| Crystal | Method | Remark | Valence offset (film less substrate) [eV] | Conduction offset (film less substrate) [eV] |
|---|---|---|---|---|
| ZnGeN₂(010) on top of Cu₂ZnSnS₄(001), lattice match 3 | r²SCAN+rVV10 with HSE06 band edges | - | -0.998 | 0.937 |
| Cm B4C(010) on Fd-3m Si(111) | r²SCAN+rVV10 with HSE06 band edges | - | -0.68 | 1.99 |
| InGaAs₂(100) [zincblende (110)] on top of MgO(100), lattice match 2 | r²SCAN+rVV10 with HSE06 band edges | - | 1.69 | -4.44 |
| RbI(110) on top of Ca₂Ga₂O₅(010) | r²SCAN+rVV10 with HSE06 band edges | - | -0.213 | 0.388 |
| TiNb₃O₆(10-11) on top of HfSe₂(0001) | r²SCAN+rVV10 with HSE06 band edges | - | 0.38 | 0.73 |
| ZnO(11-20) on top of Ba₅Nb₄O₁₅(0001) | r²SCAN+rVV10 with HSE06 band edges | - | 0.973 | -0.606 |
| CuGaTe₂(103) on top of Si(100) | r²SCAN+rVV10 with HSE06 band edges | - | 0.369 | 0.453 |
| CdGeAs₂(110) on top of AgAlSe₂(110) | r²SCAN+rVV10 | not checked against measurements | 0.83 | -0.83 |
| P-3m1 SrZn2As2(0001) on P-3m1 HfS2(0001) | r²SCAN+rVV10 with HSE06 band edges | - | 1.57 | 0.82 |
| TmN(100) on top of CaMoO₄(001) | r²SCAN+rVV10 with HSE06 band edges | 4f levels left out | 4.22 | 0.34 |
| Y₃Al₅O₁₂(110) on top of cubic CdSe(110) | r²SCAN+rVV10 with HSE06 band edges | - | -1.81 | 3.04 |
| P63mc InN(10-10) on P-3m1 BaMg2As2(10-11) | r²SCAN+rVV10 with HSE06 band edges | - | -0.61 | -1.50 |
| ZnSe(100) on top of SrO₂(001) | r²SCAN+rVV10 with HSE06 band edges | - | 1.41 | -0.954 |
| trigonal SiO₂(10-10) on top of LaFeO₃(110) | r²SCAN+rVV10 with HSE06 band edges | - | -1.93 | 2.27 |
| ilmenite-type CaSnO₃(01-12) on top of YCuS₂(100) | r²SCAN+rVV10 with HSE06 band edges | - | -3.00 | -0.852 |
| AlInAs₂(100) [zincblende (110)] on top of InGaO₃(11-20) | r²SCAN+rVV10 with HSE06 band edges | - | 2.92 | 1.02 |
| CdSiAs₂(110) on top of MgGeAs₂(110) | HSE | not checked against measurements | 0.10 | 0.04 |
| CaGa₄O₇(20-1) on top of Al₄C₃(0001) | r²SCAN+rVV10 with HSE06 band edges | - | -2.70 | -0.356 |
| HfSe₃(001) on top of monoclinic Al₂O₃(100) | r²SCAN+rVV10 with HSE06 band edges | - | 1.95 | -3.86 |
| Te₂SO₇(010) on top of TlF₃(010) | r²SCAN+rVV10 with HSE06 band edges | - | 1.34 | 2.92 |
| NaF(100) on top of MgAl₂C₂(10-11) | r²SCAN+rVV10 with HSE06 band edges | - | -6.23 | 0.0759 |
| SrTe(100) on top of OsSi(100) | r²SCAN+rVV10 with HSE06 band edges | - | -0.734 | 0.669 |
| WS₂(0001) on top of PtS(112) | r²SCAN+rVV10 with HSE06 band edges | - | 0.42 | 0.35 |
| ZrGeTe₄(010) on top of SrZn₂P₂(0001) | r²SCAN+rVV10 with HSE06 band edges | - | -0.150 | -0.958 |